Calculated properties

1. O3-lithium iron(III) oxide: derived from harmonic phonons (r²SCAN+U, with PBE+U's Born charges) harmonic volumetric heat capacity at 298 K (r2SCAN+U) 3.52 MJ/(m³·K)
2. Li₂CuCoO₄ [R-3m]: derived from harmonic phonons (r²SCAN+U, with PBEsol+U's Born charges) harmonic volumetric heat capacity at 298 K (r2SCAN+U) 3.69 MJ/(m³·K)
3. Li₉Cr₂F₁₅ [P-1]: derived from harmonic phonons (r²SCAN+U, with PBEsol+U's Born charges) harmonic volumetric heat capacity at 298 K (r2SCAN+U) 3.53 MJ/(m³·K)
4. Li₂CrO₂F [P-3m1]: derived from harmonic phonons (r²SCAN+U, with PBE+U's Born charges) harmonic volumetric heat capacity at 298 K (r2SCAN+U) 3.68 MJ/(m³·K)